Simulation summary

formula; symmetry; case; method; remark; result
tetragonal MgCdZn2S4; I-42m; -0.75% uniaxial deformation along [110]; PBEsol; -; "energy relative to the unstrained cell 0.269 meV/atom; uniaxial stress, positive in tension -0.540 GPa"
DyPdPb; P-62m; -; r2SCAN; -; "electrons per atom (filled shells, Dy 5d) 2.0; band centre from the Fermi level (filled shells, Dy 5d) -2.48 eV; electrons per atom (filled shells, Pd 4d) 9.3; band centre from the Fermi level (filled shells, Pd 4d) -3.49 eV; electrons per atom (filled shells, Pb 6s) 1.5; band centre from the Fermi level (filled shells, Pb 6s) -9.23 eV"
HfPdSn(100)/Cu2CdSnTe4(001); -; -; r2SCAN+rVV10 with HSE06 band edges; -; "valence offset (film less substrate) 0.132 eV; conduction offset (film less substrate) 0.200 eV"
triclinic Rb2PaNp3O12; P-1; -; r2SCAN+U; -; net spin moment (with spin-orbit coupling) 1.89 μB per formula unit
rhombohedral cesium manganese trichloride (CsMnCl3); R-3m; 300 K; r2SCAN+U+rVV10; -; "lattice thermal conductivity (a) 0.71 W/(m K); lattice thermal conductivity (b) 0.71 W/(m K); lattice thermal conductivity (c) 0.96 W/(m K)"
triclinic ZnIn2TeSe3; P1; lithium-on-zinc substitution, optimal growth conditions for forming the defect; r2SCAN+rVV10 with HSE06 band edges; further charges may be stable; "formation energy with Fermi level at valence band top (charge 0) 1.08 eV; formation energy with Fermi level at valence band top (charge -1) 1.28 eV"
rhombohedral In3Ga2As4Sb; R3m; +2% isotropic strain within the (0001) plane; BEEF-vdW; -; "energy relative to the unstrained cell 6.574 meV/atom; mean in-plane stress, positive in tension 1.783 GPa"
Cs2Gd2TeS3; P3m1; -; HSE06; -; calculated band gap 1.67 eV
tetragonal Zr3Ru2Zn; P4/mmm; -; r2SCAN; -; "colour CIELAB (L*) 79; colour CIELAB (a*) 0.00; colour CIELAB (b*) 5; colour CIELAB (C*) 5"
monoclinic Fe5Co; C2/m; -; r2SCAN; -; "log moment slope with log volume 0.46; hydrostatic bulk modulus 191 GPa"
monoclinic LiBaB3S6; Cc; electron transport; r2SCAN+SOC; -; "Seebeck coefficient at 600 K (doping 1e+18 per cm³) -716 μV/K; Seebeck coefficient at 600 K (doping 1e+19 per cm³) -518 μV/K; Seebeck coefficient at 600 K (doping 1e+20 per cm³) -319 μV/K; Seebeck coefficient at 600 K (doping 1e+21 per cm³) -119 μV/K"
orthorhombic molybdic oxide; -; -; r2SCAN+D4; -; "shear modulus 45 GPa; Young's modulus 106 GPa"